- Li3ScAt6 in C2/m: r²SCAN+rVV10 heat of formation -1.13 eV atom⁻¹